DFT results

monoclinic ordered Hf0.5Zr0.5S3 [Pm, monoclinic] | HSE06+BSE | binding energy Eb of the lowest-energy direct exciton 0.312 eV
tetragonal K2GeCl6 [I4/m, tetragonal], +4.5% shear strain between [100] and [001] | G0W0+BSE | binding energy Eb of the lowest-energy direct exciton 1.372 eV | lowest optically allowed excitonic transition energy 3.913 eV | BSE refractive index at 589 nm 1.757
monoclinic C6H4Br2O2Se [Pc, monoclinic] | HSE06+BSE | binding energy Eb of the lowest-energy direct exciton 1.669 eV | lowest optically allowed excitonic transition energy 3.321 eV
triclinic ZnAs2F12 [P-1, triclinic], at 4.5 GPa | HSE06+BSE | binding energy Eb of the lowest-energy direct exciton 2.412 eV | lowest optically allowed excitonic transition energy 5.474 eV | BSE refractive index at 589 nm 1.582
monoclinic H2HgF4 [C2/m, monoclinic], at 6 GPa | G0W0+BSE | binding energy Eb of the lowest-energy direct exciton 1.546 eV | BSE refractive index at 589 nm 1.546
monoclinic Ca2Ti2SnO8 [C2/m, monoclinic], +3% uniaxial strain along [001], other dimensions held | HSE06+BSE | binding energy Eb of the lowest-energy direct exciton 1.042 eV | lowest optically allowed excitonic transition energy 3.807 eV | BSE refractive index at 589 nm 2.152
trigonal TiN2O6F2 [P-3m1, trigonal] | G0W0+BSE | binding energy Eb of the lowest-energy direct exciton 0.708 eV
tetragonal K5AgO2Se [P4/mmm, tetragonal], -1% uniaxial strain along [001] | HSE06+BSE | binding energy Eb of the lowest-energy direct exciton 1.328 eV
rhombohedral thallium(I) hexafluorophosphate (TlPF6) [R-3m, rhombohedral] | G0W0+BSE | binding energy Eb of the lowest-energy direct exciton 1.733 eV | lowest optically allowed excitonic transition energy 8.453 eV | BSE refractive index at 589 nm 1.467
monoclinic MgSnN2O8 [C2/m, monoclinic] | HSE06+BSE | binding energy Eb of the lowest-energy direct exciton 0.742 eV | BSE refractive index at 589 nm 1.918
SiO2 [P212121] | HSE06+BSE | binding energy Eb of the lowest-energy direct exciton 1.299 eV | BSE refractive index at 589 nm 1.550; vs lab value: SiO2 (quartz, P3121): refractive index = 1.54 (rounded); SiO2 (α-quartz, P3121): exciton binding energy = 0.6 eV (single crystal, approximate, absorption edge minus first exciton peak)
monoclinic Sr3MoO6 [C2/m, monoclinic], on the lattice of Ba3MoO6 | HSE06+BSE | binding energy Eb of the lowest-energy direct exciton 1.565 eV | lowest optically allowed excitonic transition energy 2.771 eV